DFT results

* orthorhombic SnNiMg4 in Immm, no. 71: r²SCAN real part of the dielectric function at 633 nm -11, Im(ε) at 633 nm 35
* orthorhombic RhVAs in Pnma, no. 62, calculated at 300 K: r²SCAN phonon frequency below which 50% of the heat is carried for a grain size of 100 nm 89 cm-1, phonon frequency below which 90% of the heat is carried for a grain size of 100 nm 182 cm-1
* tetragonal Be5Sb2SiTe4 in P-4m2, no. 115: HSEsol calculated E_g^dir 1.68 eV, density 5.07 g/cm3, decomposition energy (negative if stable) 19 meV/atom
* orthorhombic PtPd2Ge in Fmmm, no. 69: r²SCAN imaginary part of the interband dielectric function at 0.5 eV 60, imaginary part of the interband dielectric function at 0.75 eV 50, imaginary part of the interband dielectric function at 1 eV 44, imaginary part of the interband dielectric function at 1.25 eV 38, imaginary part of the interband dielectric function at 1.5 eV 38, imaginary part of the interband dielectric function at 2 eV 31
* orthorhombic FeZnTl2F6 in Immm, no. 71: r²SCAN+U average QTAIM atomic volume of Tl 24.4 Å3, average QTAIM atomic volume of Zn 8.5 Å3, average QTAIM atomic volume of Fe 9.4 Å3, average QTAIM atomic volume of F 12.8 Å3
* orthorhombic RhNi4Y in Cmmm, no. 65: r²SCAN calculated E_g 0.00 eV
* tetragonal InCo15Mg16Ge16 in I-42m, no. 121: r²SCAN (remark: the magnetic order is undecided) net spin moment 0.00 μB/atom
* monoclinic Ga4Au2La3 in C2/m, no. 12: r²SCAN C44 42.8 GPa, C55 34.9 GPa, C66 49.6 GPa, C15 -15.5 GPa, C25 -2.0 GPa, C35 -17.5 GPa
* hexagonal SrBa2I6 in P-62m, no. 189: DD-RSH-CAM calculated E_g 4.46 eV
* TiFeGe in Amm2: r²SCAN largest local spin moment inside an integration sphere 2.29 μB
* cubic Y2O3 in Ia-3, F on O's site next to Ge on Y's site: HSE06 (remark: some electrons of F_O–Ge_Y(-4) may be the host's own; the host may rearrange around F_O–Ge_Y(-4); some electrons of Ge_Y(-3) may be the host's own) association energy for F_O^{-} + Ge_Y^{3-} → (F_O-Ge_Y)^{4-} (isolated defects minus complex) 0.87 eV
* Ca3PN in Pm-3m: HSE06 with spin–orbit coupling undoped electrical conductivity over relaxation time at 900 K 0.00030 ×10¹⁸ per Ω m s